Simulation summary

delta3-MoN; r2SCAN; interband contribution to ε_2 at 0.5 eV 116; interband contribution to ε_2 at 0.75 eV 65; interband contribution to ε_2 at 1 eV 51; interband contribution to ε_2 at 1.25 eV 45; interband contribution to ε_2 at 1.5 eV 30; interband contribution to ε_2 at 2 eV 19
Ru3PtGa4 in R-3m; r2SCAN; atomic volume 14 Å^3/atom
VW2Mo2 in R-3m, rhombohedral; r2SCAN; interband contribution to ε_2 at 3 eV 21; interband contribution to ε_2 at 5 eV 24
Ba2YAlSe5 in P-1, triclinic, selenium vacancy, lattice site 2i, frac. coords [0.01, 0.76, 0.51]; HSE06 (remark: further charges may be stable); (2+/0) transition level above the valence band 1.47 eV; (2+/0) transition level below the conduction band 1.06 eV